* Mn<sub>3</sub>Nb(PO<sub>4</sub>)<sub>6</sub> (space group R3): r2SCAN+U field gradient Vzz (Nb) 0.04 ×10²¹ V/m², field gradient's asymmetry (Nb) 0.00, quadrupole coupling size (Nb) 0.347 MHz, highest NQR line (Nb) 0.058 MHz